Simulation summary

formula & space group & case & theory & result \\
\hline
tetragonal dimagnesium cobalt pentahydride & - & at 300 K & DFT-r2SCAN & phonon frequency below which 50% of the heat is carried 111 1/cm; phonon frequency below which 90% of the heat is carried 203 1/cm \\
C8H11Br3Ti & P-1, no. 2 & - & r2SCAN+rVV10 & Vzz(Ti) -1.14 ×10²¹ V/m²; Ti-site field-gradient asymmetry parameter 0.51; absolute value of eQV_zz/h at the titanium nucleus 6.79 MHz; highest Ti NQR frequency 1.41 MHz \\